First-principles data

At the DFT (LDA) level, a sheet of WMoSe4 (space group C2/m) (1 layer) shows a surface IP of 5.72 eV. According to r²SCAN+rVV10, the (0001) surface of Ba3Al2Si2H4 (space group R-3m) has a surface IP of 4.00 eV. According to DFT-PBE, a (100) slab of orthorhombic ZnGeN2 (space group Pna21) (8.2 Å film) has a surface IP of 5.55 eV. According to WC, the (110) surface of CsTlClI (space group P4mm) (3.4 Å film) has a surface IP of 4.88 eV. At the PBE0@PBE level, a 2D sheet of Al3GaTe4 shows an IP of 5.59 eV. At the DFT-PBEsol level, a (010) slab of PbSnS2 (space group Amm2) (8.2 Å film) shows a surface IP of 5.21 eV. At the DFT-PBEsol level, a (11-20) slab of In3NPSb (space group P3m1) (4.0 Å film) shows a surface IP of 5.15 eV. At the DFT-PBE level, the (010) surface of Li2AgCl3 (space group Immm) (7.9 Å film) shows a surface IP of 5.54 eV. At the DFT-PBE level, a neutral S-on-Mo antisite in a sheet of MoW2S6 (36-atom cell) shows an IP of 5.23 eV. According to DFT-PBEsol, a (11-20) slab of SnGe (space group P3m1) (8.6 Å film, hydrogen-capped) has a surface IP of 4.46 eV. At the revPBE+D3 level, a 2D sheet of CaZnCl4 (+3% biaxial strain in its plane) shows an IP of 7.75 eV. At the LAK level, a (110) surface slab of GaN (about 8 Å thick, with B for the outermost Ga) shows an IP of 6.33 eV. According to r²SCAN+rVV10, a (001) slab of TiOBr2 (space group C2) has a surface IP of 7.00 eV. At the HSEsol level, a (010) slab of Al3InP2Sb2 (space group Cm) (6.3 Å film) shows a surface IP of 5.67 eV. According to r²SCAN+rVV10, a (0001) slab of TlScSe2 (space group R-3m) has a surface IP of 3.97 eV. At the DFT-HSE06 level, a (11-20) slab of KHgSb (space group P63/mmc) (9.6 Å film) shows a surface IP of 4.32 eV. According to HSE06@PBE, a (100) slab of HfSiO4 (space group I-4m2) (3.7 Å film) has a surface IP of 8.64 eV. According to DFT-PBEsol, a (110) slab of half-Heusler YAuSn (4.7 Å film) has a surface IP of 3.91 eV. According to optB88-vdW, a (100) slab of HfO2 (space group P42/nmc) (5.3 Å film) has a surface IP of 5.16 eV. According to PBE+D3(BJ), a 2D sheet of BiSbSe2Te (space group R3m) (1 layer) has a surface IP of 5.58 eV. At the DFT (LDA) level, a sheet of In3GaSe3S (+1.5% biaxial strain in its plane) shows an IP of 6.12 eV. At the DFT (LDA) level, a (110) slab of Pb7S6Se (space group C2/m) (8.3 Å film) shows a surface IP of 5.01 eV. At the DFT-PBEsol level, a (001) slab of monoclinic Ag2CO3 (4.9 Å film) shows a surface IP of 5.80 eV. According to r²SCAN+rVV10, a (01-11) slab of MgGeTe2 (space group P-3m1) has a surface IP of 4.69 eV. According to rev-vdW-DF2, a sheet of Sc2Ge2S5 (space group P-3m1) (1 layer) has a surface IP of 6.25 eV. According to DFT-r2SCAN, a (100) slab of Sc4InN5 (space group C2/m) (13.8 Å film) has a surface IP of 3.34 eV. According to DFT-PBEsol, a 2D sheet of Sb3GaSe4Te2 (+0.5% biaxial strain in its plane) (remark: doubtful: the k-points may have missed a band edge, or a crossing of bands) has an IP of 5.09 eV. According to PBE+D3(BJ), a sheet of MoSeTe (space group R3m) (2 layers) (remark: doubtful) has a surface IP of 5.46 eV. At the rev-vdW-DF2 level, a sheet of CdMnCl4 (space group C2/m) (1 layer) shows a surface IP of 6.56 eV. According to DFT-HSE06, the (110) surface of tetragonal SiS2 (space group I-42d) (7.6 Å film) has a surface IP of 7.51 eV. At the DFT (LDA) level, a 2D sheet of In2SeS (space group P63mc) (2 layers) (remark: doubtful) shows a surface IP of 6.21 eV. At the HSE06@PBE level, a 2D sheet of Sb4Se3S3 (space group Pmn21) (2 layers) shows a surface IP of 5.48 eV.